| formula | space group | case | functional | result |
|---|---|---|---|---|
| Au3BiSe4 (gold bismuth selenide) | No. 12 | with the lattice vectors of Ag3BiSe4 | r2SCAN | lowest optical phonon at the zone centre (negative if imaginary) -106.5 cm⁻¹ |
| ScPdAu4 | C2/m | - | PET-OMAD-S (machine-learned potential) | lowest optical phonon at the zone centre (negative if imaginary) 66.55 cm⁻¹ |
| MoSi2-type Ti2Pd | - | -1.5% [100] uniaxial strain | LDA | lowest optical phonon at the zone centre (negative if imaginary) 160.3 cm⁻¹ |
| ordered Hf0.5Zr0.5SeTe | No. 164 | - | r²SCAN+D3(BJ) | lowest optical phonon at the zone centre (negative if imaginary) 21.49 cm⁻¹ |
| CdP2 | Pna21 | +2.4% biaxial strain in the (001) plane | PET-OMat-S (machine-learned potential) | lowest optical phonon at the zone centre (negative if imaginary) 52.98 cm⁻¹ |
| WNi6In | P4/mmm | - | PET-OMat-S (machine-learned potential) | lowest optical phonon at the zone centre (negative if imaginary) 106.4 cm⁻¹ |
| ordered Ga0.75Al0.25P0.5As0.5 | No. 160 | +2% equibiaxial strain in (11-20) | r2SCAN | lowest optical phonon at the zone centre (negative if imaginary) 58.96 cm⁻¹ |
| CuCo2Ni intermetallic | No. 119 | - | LDA | lowest optical phonon at the zone centre (negative if imaginary) 199.3 cm⁻¹ |
| W2RuNi intermetallic | No. 25 | - | PBEsol | lowest optical phonon at the zone centre (negative if imaginary) 82.56 cm⁻¹ |
| Ag2AlBS4 | No. 82 | (001)-plane biaxial strain: +1.5%, cell clamped out of plane | PBEsol | lowest optical phonon at the zone centre (negative if imaginary) 38.33 cm⁻¹; mean electronic relative permittivity 6.979; long-wavelength refractive index (mean over directions) 2.642; birefringence (extraordinary less ordinary index) -0.106 |
| PdSnTe4 | C2/m | on the lattice of PdSnSe4 | rev-vdW-DF2 | lowest optical phonon at the zone centre (negative if imaginary) 31.00 cm⁻¹ |
| ordered GeS0.125Se0.75Te0.125 | No. 65 | - | PBEsol | lowest optical phonon at the zone centre (negative if imaginary) -84.87 cm⁻¹ |